Computed values

Compound; Space group; Functional; Result
NbCo3Si2; P4/mmm, tetragonal; MACE-MPA-0 (machine-learned potential); "volume of the unit cell 71.19 Å³; number of atoms in the cell 6"
Tm2CdS4; Fd-3m; HSEsol; "volume of the conventional unit cell 1336 Å³; number of atoms in the cell 56"
VRu3; Pm-3m, cubic; optB88-vdW; "cell volume V 54.82 Å³; number of atoms in the cell 4"
Li3Zr12O8N8; P2/m, monoclinic; r2SCAN; conventional cell volume (31 atoms) 368.0 Å³